DFT results

Within DFT (r2SCAN), intermetallic MgIr$_3$Al$_2$ in No. 123 is found to have an Al NQCC (absolute value) of 0.520 MHz and a position of the highest-frequency peak in the aluminum NQR spectrum of 0.156 MHz.
BaTb$_2$Mn$_2$O$_7$ (barium terbium manganese oxide) in No. 12 was studied in r2SCAN+U, where its Mn NQCC (absolute value) equals 5.86 MHz and its position of the highest-frequency peak in the manganese NQR spectrum equals 1.60 MHz.
Within r2SCAN+rVV10, ScInGeBr$_6$ in No. 149 is found to have an In NQCC (absolute value) of 10.9 MHz, a position of the highest-frequency peak in the indium NQR spectrum of 1.81 MHz, a Ge-site V$_{zz}$ of -0.041 ×10²¹ V/m², an asymmetry parameter of the electric field gradient at Ge of 0.00, a Ge NQCC (absolute value) of 0.195 MHz and a position of the highest-frequency peak in the germanium NQR spectrum of 0.033 MHz.
K$_3$Cu$_3$As$_2$ (potassium copper arsenide) in No. 166 was studied in DFT (r2SCAN), where its As NQCC (absolute value) equals 4.24 MHz and its position of the highest-frequency peak in the arsenic NQR spectrum equals 2.12 MHz.
Within DFT (r2SCAN), MoNiB$_2$ (molybdenum nickel boride) in No. 11 is found to have a Ni NQCC (absolute value) of 4.80 MHz and a position of the highest-frequency peak in the nickel NQR spectrum of 2.60 MHz.
Within DFT (r2SCAN), Sc3CoGa3Sn2 in P-62m is found to have a Co NQCC (absolute value) of 44.2 MHz, a position of the highest-frequency peak in the cobalt NQR spectrum of 9.47 MHz, a Ga-site V$_{zz}$ of -8.94 ×10²¹ V/m², an asymmetry parameter of the electric field gradient at Ga of 0.24, a Ga NQCC (absolute value) of 37.0 MHz and a position of the highest-frequency peak in the gallium NQR spectrum of 18.7 MHz.
Within r2SCAN+U, LaMo$_2$F$_{11}$ (lanthanum molybdenum fluoride) in No. 72 is found to have a Mo NQCC (absolute value) of 7.59 MHz and a position of the highest-frequency peak in the molybdenum NQR spectrum of 2.10 MHz.
Within DFT (r2SCAN), Ti$_2$MnNiPd$_2$Al$_2$ in No. 115 is found to have a Mn NQCC (absolute value) of 1.67 MHz, a position of the highest-frequency peak in the manganese NQR spectrum of 0.500 MHz, a Ni-site V$_{zz}$ of 0.07 ×10²¹ V/m², an asymmetry parameter of the electric field gradient at Ni of 0.00, a Ni NQCC (absolute value) of 0.286 MHz and a position of the highest-frequency peak in the nickel NQR spectrum of 0.143 MHz.
Within r2SCAN+rVV10, InGaThCl$_6$ (indium gallium thorium chloride) in No. 163 is found to have a Ga NQCC (absolute value) of 3.08 MHz, a position of the highest-frequency peak in the gallium NQR spectrum of 1.54 MHz, a Th-site V$_{zz}$ of 8.97 ×10²¹ V/m², an asymmetry parameter of the electric field gradient at Th of 0.00, a Th NQCC (absolute value) of 675 MHz and a position of the highest-frequency peak in the thorium NQR spectrum of 202 MHz.
Within r2SCAN+U, MgMnGaO4 in P4122 is found to have a Mn NQCC (absolute value) of 33.2 MHz, a position of the highest-frequency peak in the manganese NQR spectrum of 9.20 MHz, a Ga-site V$_{zz}$ of 6.48 ×10²¹ V/m², an asymmetry parameter of the electric field gradient at Ga of 0.42, a Ga NQCC (absolute value) of 26.8 MHz and a position of the highest-frequency peak in the gallium NQR spectrum of 13.8 MHz.
intermetallic Zr$_2$TaRu in No. 44 was studied in DFT (r2SCAN), where its Ru NQCC (absolute value) equals 21.9 MHz and its position of the highest-frequency peak in the ruthenium NQR spectrum equals 6.57 MHz.
Within DFT (r2SCAN), Sr$_2$GaZrS$_5$ (strontium gallium zirconium sulfide) in No. 36 is found to have a Zr NQCC (absolute value) of 16.7 MHz and a position of the highest-frequency peak in the zirconium NQR spectrum of 4.64 MHz.